First-principles data

HSE06+D3 run on PbCuOBr [P4/nmm] finished: total magnetic moment per formula unit = 0.00 μB